Simulation summary

hexagonal InAg₃ in #194 | DFT-r2SCAN | plasma frequency: 7.89 eV | rms Fermi velocity: 12.0 ×10⁵ m/s | resistivity times mean free path: 9.97 ×10⁻¹⁶ Ω m² | lowest plasma frequency: 7.66 eV | highest plasma frequency: 8.33 eV | resistivity times mean free path along best axis: 9.13 ×10⁻¹⁶ Ω m²
monoclinic Cu₂Y₂P₃ in #12 | DFT-r2SCAN | plasma frequency: 0.80 eV | rms Fermi velocity: 3.09 ×10⁵ m/s | resistivity times mean free path: 253 ×10⁻¹⁶ Ω m² | lowest plasma frequency: 0.65 eV | highest plasma frequency: 1.00 eV | resistivity times mean free path along best axis: 172 ×10⁻¹⁶ Ω m²
ZrTiZnAl in P4mm | DFT-r2SCAN | plasma frequency: 3.81 eV | rms Fermi velocity: 4.07 ×10⁵ m/s | resistivity times mean free path: 14.5 ×10⁻¹⁶ Ω m² | lowest plasma frequency: 2.47 eV | highest plasma frequency: 4.33 eV | resistivity times mean free path along best axis: 11.5 ×10⁻¹⁶ Ω m²
Cr6FeRh5 in Immm | DFT-r2SCAN | plasma frequency: 3.22 eV | rms Fermi velocity: 2.42 ×10⁵ m/s | resistivity times mean free path: 12.3 ×10⁻¹⁶ Ω m² | lowest plasma frequency: 2.83 eV | highest plasma frequency: 3.63 eV | resistivity times mean free path along best axis: 9.96 ×10⁻¹⁶ Ω m²
cubic Ni₆Sc₃Ge₂ in #229 | DFT-r2SCAN | plasma frequency: 1.68 eV | rms Fermi velocity: 1.76 ×10⁵ m/s | resistivity times mean free path: 32.1 ×10⁻¹⁶ Ω m²
tetragonal FeWTi₂ in #123 | DFT-r2SCAN | plasma frequency: 4.79 eV | rms Fermi velocity: 3.51 ×10⁵ m/s | resistivity times mean free path: 8.32 ×10⁻¹⁶ Ω m² | lowest plasma frequency: 2.73 eV | highest plasma frequency: 5.54 eV | resistivity times mean free path along best axis: 6.23 ×10⁻¹⁶ Ω m²
orthorhombic Nb₆Ta₅Ti in #71 | DFT-r2SCAN | plasma frequency: 6.81 eV | rms Fermi velocity: 4.63 ×10⁵ m/s | resistivity times mean free path: 5.29 ×10⁻¹⁶ Ω m² | lowest plasma frequency: 6.17 eV | highest plasma frequency: 7.42 eV | resistivity times mean free path along best axis: 4.37 ×10⁻¹⁶ Ω m²
monoclinic CrWV₃ in #12 | DFT-r2SCAN | plasma frequency: 6.03 eV | rms Fermi velocity: 4.24 ×10⁵ m/s | resistivity times mean free path: 6.26 ×10⁻¹⁶ Ω m² | lowest plasma frequency: 5.06 eV | highest plasma frequency: 6.56 eV | resistivity times mean free path along best axis: 5.12 ×10⁻¹⁶ Ω m²
Ca2RhSi2 in C2/m | DFT-r2SCAN | plasma frequency: 2.91 eV | rms Fermi velocity: 4.19 ×10⁵ m/s | resistivity times mean free path: 25.6 ×10⁻¹⁶ Ω m² | lowest plasma frequency: 1.86 eV | highest plasma frequency: 4.08 eV | resistivity times mean free path along best axis: 13.5 ×10⁻¹⁶ Ω m²
orthorhombic RuWTa₃ in #63 | DFT-r2SCAN | plasma frequency: 4.41 eV | rms Fermi velocity: 6.68 ×10⁵ m/s | resistivity times mean free path: 18.4 ×10⁻¹⁶ Ω m² | lowest plasma frequency: 3.59 eV | highest plasma frequency: 4.88 eV | resistivity times mean free path along best axis: 15.7 ×10⁻¹⁶ Ω m²
monoclinic ZnCu₂Te₃ in #9 | r²SCAN+rVV10 | plasma frequency: 3.83 eV | rms Fermi velocity: 4.71 ×10⁵ m/s | resistivity times mean free path: 17.4 ×10⁻¹⁶ Ω m² | lowest plasma frequency: 3.73 eV | highest plasma frequency: 3.91 eV | resistivity times mean free path along best axis: 16.7 ×10⁻¹⁶ Ω m²
Sc2Rh2In in Immm | DFT-r2SCAN | plasma frequency: 4.20 eV | rms Fermi velocity: 4.31 ×10⁵ m/s | resistivity times mean free path: 13.4 ×10⁻¹⁶ Ω m² | lowest plasma frequency: 3.12 eV | highest plasma frequency: 5.18 eV | resistivity times mean free path along best axis: 9.57 ×10⁻¹⁶ Ω m²